{"compound": "PdNb4", "space_group": "No. 69", "method": "PBEsol", "lowest optical phonon at the zone centre (negative if imaginary) [cm⁻¹]": 49.88}
{"compound": "MgTeO4", "space_group": "No. 82", "system": "keeping the MgSeO4 lattice", "method": "HISS", "lowest optical phonon at the zone centre (negative if imaginary) [cm⁻¹]": 116.0}
{"compound": "Mo3Ta2C2N3", "space_group": "No. 187", "method": "PBEsol", "lowest optical phonon at the zone centre (negative if imaginary) [cm⁻¹]": 90.64, "resistivity from phonons at 300 K (in the basal plane) [μΩ cm]": 22.84, "resistivity from phonons at 300 K (along c) [μΩ cm]": 84.79, "electron-phonon coupling constant λ": 0.367, "electrons' mean free path at 300 K [nm]": 8.411}
{"compound": "In3Sr7O2", "space_group": "No. 65", "method": "MACE-MPA-0 (machine-learned potential)", "lowest optical phonon at the zone centre (negative if imaginary) [cm⁻¹]": 53.84}
{"compound": "BaGeAs2O8", "space_group": "C2/m", "method": "PBEsol", "lowest optical phonon at the zone centre (negative if imaginary) [cm⁻¹]": 53.16, "mean electronic relative permittivity": 3.397, "long-wavelength refractive index (mean over directions)": 1.843}
{"compound": "Ga7PBi6", "space_group": "No. 119", "method": "r2SCAN", "lowest optical phonon at the zone centre (negative if imaginary) [cm⁻¹]": 27.63}
{"compound": "AgCoBa2C", "space_group": "No. 123", "method": "MACE-MPA-0 (machine-learned potential)", "lowest optical phonon at the zone centre (negative if imaginary) [cm⁻¹]": 24.33}
{"compound": "Al5P4As", "space_group": "No. 119", "system": "-2.4% uniaxial deformation along [100]", "method": "r2SCAN", "lowest optical phonon at the zone centre (negative if imaginary) [cm⁻¹]": 90.05, "mean lattice thermal conductivity at 300 K [W/(m K)]": 53.24, "lattice thermal conductivity across the c axis at 300 K [W/(m K)]": 63.17, "mean lattice thermal conductivity at 300 K with a single isotope of each element [W/(m K)]": 53.24}
{"compound": "BiCu2LaO2Se2", "space_group": "No. 99", "system": "(100) in-plane biaxial strain of +0.5%", "method": "PBEsol", "lowest optical phonon at the zone centre (negative if imaginary) [cm⁻¹]": 49.63}
{"compound": "Ni6CuNb", "space_group": "No. 65", "system": "-3% biaxial strain in (001), no Poisson relaxation", "method": "PBEsol", "lowest optical phonon at the zone centre (negative if imaginary) [cm⁻¹]": 114.0}
{"compound": "MgZr2ScN", "space_group": "No. 123", "system": "keeping the ScZr2ZnN lattice", "method": "SG4", "lowest optical phonon at the zone centre (negative if imaginary) [cm⁻¹]": 190.6}
{"compound": "GaAlIn2S4", "space_group": "No. 121", "method": "PET-MAD-S 1.6 (machine-learned potential)", "lowest optical phonon at the zone centre (negative if imaginary) [cm⁻¹]": 17.43}
{"compound": "InRh3", "space_group": "No. 221", "system": "keeping the Pt3In lattice", "method": "SG4", "lowest optical phonon at the zone centre (negative if imaginary) [cm⁻¹]": 101.1}
{"compound": "ferruccite (sodium tetrafluoroborate)", "method": "PBEsol", "lowest optical phonon at the zone centre (negative if imaginary) [cm⁻¹]": 41.90}
{"compound": "Cu3Pt4", "space_group": "No. 146", "method": "EAM (force field)", "lowest optical phonon at the zone centre (negative if imaginary) [cm⁻¹]": 88.25}
{"compound": "AgScS2", "space_group": "No. 156", "method": "HSE06", "lowest optical phonon at the zone centre (negative if imaginary) [cm⁻¹]": 44.12}